We ran r²SCAN with HSE06 band edges on a Fe_Sn center in tetragonal Cu4CdZnSn2S8 (space group P-42m) (Wyckoff position 1d (0.5, 0.5, 0)) (remark: further charges may be stable) and found that its unpaired electrons (charge 0) is 4 and its unpaired electrons (charge -1) is 5.
We ran r²SCAN+rVV10 with HSE06 band edges on a Co_Sc center in orthorhombic ScInTe3 (space group Cmc2_1) and found that its unpaired electrons (charge 0) is 0.00, its unpaired electrons (charge -1) is 3 and its unpaired electrons (charge -2) is 2.
We ran r²SCAN+rVV10 with HSE06 band edges on a H_i center in orthorhombic CsNb4Br11 (space group Pmma) and found that its unpaired electrons (charge +1) is 0.00 and its unpaired electrons (charge 0) is 1.
We ran r²SCAN with HSE06 band edges on a Va_V center in orthorhombic Ca3VN3 (space group Cmcm) and found that its unpaired electrons (charge +3) is 0.00, its unpaired electrons (charge +2) is 1, its unpaired electrons (charge 0) is 1 and its unpaired electrons (charge -1) is 0.00.
When an Ag_In center in tetragonal Ag2InGaS4 (space group I-4) is calculated with r²SCAN with HSE06 band edges, the unpaired electrons (charge -1) is 1 and the unpaired electrons (charge -2) is 0.00.
When a v_P center in tetragonal Ca4GeP4 (space group P4_2/nmc) is calculated with r²SCAN with HSE06 band edges (remark: further charges may be stable), the unpaired electrons (charge +2) is 1 and the unpaired electrons (charge +1) is 0.00.
We ran r²SCAN with HSE06 band edges on a v_Ca center in monoclinic CaTa2O(P4O13)(P2O7) (space group C2/m) (remark: further charges may be stable) and found that its unpaired electrons (charge +4) is 0.00, its unpaired electrons (charge +3) is 1, its unpaired electrons (charge +2) is 0.00, its unpaired electrons (charge -1) is 1 and its unpaired electrons (charge -2) is 0.00.
When a Te_Pb center in rock salt PbTe is calculated with r²SCAN+rVV10 with HSE06 band edges (remark: further charges may be stable), the unpaired electrons (charge +2) is 0.00, the unpaired electrons (charge +1) is 1 and the unpaired electrons (charge -2) is 0.00.
We ran r²SCAN with HSE06 band edges on O on As's site in Be2Sn2As3P (space group C2) (site 4c at 0.25 0.74 0.7) (remark: further charges may be stable) and found that its unpaired electrons (charge +1) is 0.00, its unpaired electrons (charge -1) is 0.00 and its unpaired electrons (charge -2) is 1.
When a v_O center in trigonal BaTa2O6 (space group P-31m) is calculated with r²SCAN with HSE06 band edges, the unpaired electrons (charge +2) is 0.00, the unpaired electrons (charge +1) is 1, the unpaired electrons (charge 0) is 0.00, the unpaired electrons (charge -1) is 1 and the unpaired electrons (charge -2) is 0.00.
When interstitial Be in MgBeS2 (space group I-42d) is calculated with r²SCAN with HSE06 band edges, the unpaired electrons (charge +2) is 0.00, the unpaired electrons (charge +1) is 1 and the unpaired electrons (charge 0) is 0.00.
When a v_S center in orthorhombic CoSbS (space group Pbca) is calculated with r²SCAN with HSE06 band edges (remark: further charges may be stable), the unpaired electrons (charge 0) is 0.00 and the unpaired electrons (charge -1) is 1.
When a v_Se center in monoclinic Sr5SeS4 (space group C2/m) is calculated with r²SCAN+rVV10 with HSE06 band edges (remark: further charges may be stable), the unpaired electrons (charge +2) is 0.00, the unpaired electrons (charge +1) is 1 and the unpaired electrons (charge 0) is 0.00.
We ran r²SCAN+rVV10 with HSE06 band edges on a v_Sn center in monoclinic SnGeS3 (space group P2_1/c) (remark: further charges may be stable) and found that its unpaired electrons (charge +2) is 0.00, its unpaired electrons (charge 0) is 0.00, its unpaired electrons (charge -1) is 1 and its unpaired electrons (charge -2) is 0.00.
We ran r²SCAN with HSE06 band edges on a Mg_Li center in cubic K2LiGaF6 (space group Fm-3m) (remark: further charges may be stable) and found that its unpaired electrons (charge +1) is 0.00 and its unpaired electrons (charge 0) is 1.
When a W_Ta center in triclinic Li8Ta2O9 (space group P-1) (Wyck. 2i, x/a = 0.24, y/b = 0.13, z/c = 0.64) is calculated with r²SCAN with HSE06 band edges, the unpaired electrons (charge +1) is 0.00, the unpaired electrons (charge 0) is 1 and the unpaired electrons (charge -2) is 1.